crystal  symmetry  system  functional  remark  electronic heat capacity coefficient γ [mJ/(mol K²)]
Ti3CuRh2  P4/mmm  -  PBEsol+DMFT  -  19.950
CsVS2  C2/c  -  PBEsol+DMFT  -  49.56
CrAl3Ga  R-3m  -  PBEsol+DMFT  -  0.580
HfVS2Te2  P-3m1  -  PBEsol+DMFT  -  75.24
SrFe2NAs (100)  Cmcm  3.9 Å thick film  PBEsol+DMFT  -  37.355
WCo3CuAl3  P4mm  -  PBEsol+DMFT  -  77.816
Ag5RhPt2  P3m1  -  PBEsol+DMFT  -  17.848
Zr3Ti5N4  Imm2  -  PBEsol+DMFT  -  15.64
Sr2CuO4  I4/mmm  at 4 GPa  PBEsol+DMFT  -  1.995
CaCo2Si2  I4/mmm  -  PBEsol+DMFT  -  5.510
Ti2ZnGa3  R-3m  -  PBEsol+DMFT  -  10.644
CoPd2Pt4  R3m  -  PBEsol+DMFT  -  76.86
Cr2RuIr5  I4/mmm  -  PBEsol+DMFT  -  42.200
CaFe2Si2  I4/mmm  -  PBEsol+DMFT  -  20.050
TiPd4  I4/m  -  PBEsol+DMFT  -  12.605
Fe2PtPdSi2  P4mm  -  PBEsol+DMFT  -  97.38
NiS2  P-3m1  -  PBEsol+DMFT  -  3.171
HfTi2Ir9  P-3m1  -  PBEsol+DMFT  -  20.93
NbCo3NiAg  R3m  -  PBEsol+DMFT  -  35.274
SrNi2Si2N  I4/mmm  under uniaxial strain of +1% in the [100] direction  PBEsol+DMFT  -  5.724
FeCuAl  P4/nmm  -  PBEsol+DMFT  -  30.15
TiZrC  R-3m  -  PBEsol+DMFT  doubtful: differences from other cells or methods may come from unequal k-meshes, smearings or other settings  3.876
C40 VSi2  P6422  (11-20) surface, 5.3 Å film  PBEsol+DMFT  -  7.971
VHf2SSe5  Cm  -  PBEsol+DMFT  -  27.621